Calculated properties

[PBEsol] BaAg₃Ga (space group I4mm, no. 107) (remark: without LO-TO splitting): highest-frequency Γ mode without LO–TO splitting = 177 cm⁻¹
[r2SCAN] amorphous Si50Mg39B11 oxide (remark: a learned potential made the glass): ε_s = 6.598
[r2SCAN] Sc3HfSb2C2 (space group P3m1) (remark: doubtful): bulk resistivity at room temperature = 63.9 μΩ cm
[r2SCAN] HfTi₂NbN₄ (space group P4mm, no. 99): N(E) within ~0.4 eV of E_F = 0.402 states/eV per atom
[r²SCAN with HSE06 band edges] alumotantite (AlTaO₄), N_O, Wyckoff 8d, x = 0.23, y = 0.19, z = 0.08, optimal growth conditions for forming this defect: defect formation energy of the +3 charge state for E_F at the valence band edge = -1.53 eV, defect formation energy of the +2 charge state for E_F at the valence band edge = -0.50 eV, defect formation energy of the 0 charge state for E_F at the valence band edge = 2.34 eV, defect formation energy of the -1 charge state for E_F at the valence band edge = 4.53 eV
[r2SCAN] Zr3Au on β-Ga2O3(100): specific interfacial energy = -3.95 J/m2
[r2SCAN] PrTaO₄ (space group P2₁/c, no. 14), at 600 kelvin: phonon frequency at which cumulative κ_lat reaches 50% of the total = 69 cm⁻¹, phonon frequency at which cumulative κ_lat reaches 90% of the total = 371 cm⁻¹
[r2SCAN] CaCuPuS3 (space group Cmcm): ΔE_hull = 32 meV/atom, cohesive energy per atom = 4.78 eV/atom, crystallographic density D_x = 5.72 g/cc, formation enthalpy with spin-orbit coupling = -1.750 eV/atom
[HSE06] K₂ScPuTe₄ (space group P2/m, no. 10): calculated energy gap = 1.68 eV
[PET-MAD-S 1.6 (machine-learned potential)] GaBPAs (space group R3m, no. 160), (0001) in-plane biaxial strain of +1.2% (remark: without LO-TO splitting): highest-frequency Γ mode without LO–TO splitting = 698 cm⁻¹
[r2SCAN] Y₃C₂Sb (space group P6₃/mmc, no. 194): DOS at E_F with SOC = 0.54 per eV per atom
[r2SCAN] HfZr₄TiSi₄ (space group P4/m, no. 83): hafnium electric field gradient (V_zz) = 5.45 ×10²¹ V/m², Hf-site field-gradient asymmetry parameter = 0.00, modulus of the hafnium nuclear quadrupole coupling e²Qq/h = 444 MHz, highest pure quadrupole resonance frequency of hafnium = 95.2 MHz, zirconium electric field gradient (V_zz) = -1.61 ×10²¹ V/m², Zr-site field-gradient asymmetry parameter = 0.17
[PBEsol] YScPt₂ (space group P4/mmm, no. 123): lowest Γ-point phonon frequency excluding acoustic modes (imaginary reported as negative) = 69.56 cm⁻¹
[HSE06+D3] ZrSnSe₃ (space group Pnma, no. 62): cell volume per atom = 25.2 Å^3/atom
[r2SCAN] ScCoGa (space group P6̄2m, no. 189): average Sc Bader charge = 1.50 e, average Co Bader charge = -1.06 e, average Ga Bader charge = -0.44 e
[r²SCAN with HSE06 band edges] InPS₄ (space group I4̄, no. 82), S_In: zero-phonon line for electron capture in charge state 0 = 2.14 eV, reorganization energy for electron capture by the q = 0 defect = 0.71 eV, mean energy of the phonons coupled to electron capture by a center of charge 0 = 36 meV, classical barrier height E_b for radiationless electron capture at defect charge 0 = 0.72 eV, luminescence band maximum for radiative capture of an electron by the defect with charge 0 = 1.43 eV, luminescence band width at 300 K for capture of an electron by the defect with charge 0 = 0.48 eV